Simulation summary

| crystal | symmetry | system | theory | remark | result |
|---|---|---|---|---|---|
| Tl2HgNp3O12 | C2/m | - | DFT (r2SCAN) | - | distance to the next valence band of its spin 0.40 eV; distance to the valence top of the other spin 0.36 eV |
| Si₄VW₃ | Pmmm | - | r2SCAN+D3(BJ) | - | energy of formation 0.0 eV/atom |
| Mn3AuN | Pm-3m | - | hybrid DFT (HSE06) | not the ground state | calculated band gap 0.0 eV |
| AlVO4 | F-43m | - | BLYP+U | - | mean electron mass 3.61 m_e |
| anatase O₂Ti | I4₁/amd | N(O)-N(O) pair | hybrid DFT (HSE06) | a level of N_O–N_O may be missing; shallow levels aren't counted | lowest stable charge -2 e |
| Br₄Cl₂K₂Ru | C2/m | - | r2SCAN+rVV10 | - | energy above hull 0.0 meV/atom; cohesive energy 3.17 eV/atom; density 3.76 g/cm³ |
| Ag₂Pd₂Zn | I4/mmm | - | DFT (r2SCAN) | - | electrons per atom (filled shells, Pd 4d) 9.6; band centre from the Fermi level (filled shells, Pd 4d) -2.65 eV; electrons per atom (filled shells, Ag 4d) 9.9; band centre from the Fermi level (filled shells, Ag 4d) -4.55 eV; electrons per atom (filled shells, Zn 3d) 10; band centre from the Fermi level (filled shells, Zn 3d) -7.20 eV |
| C₁₈H₁₄N₄O₆Zn | P-1 | - | r2SCAN+rVV10 | - | field gradient Vzz (Zn) -6.25 ×10²¹ V/m²; field gradient's asymmetry (Zn) 0.45; quadrupole coupling size (Zn) 18.4 MHz; highest NQR line (Zn) 5.34 MHz |